Calculated properties

formula & symmetry & system & method & remark & E − E(FM start) [meV per Cr atom] \\
\hline
Cr-Pd-Au compound CrPd$_4$Au$_3$ & I4/mmm, tetragonal & AFM stacking of FM (101) layers & r²SCAN & doubtful: it includes the strain energy of another functional's geometry & 11.82 \\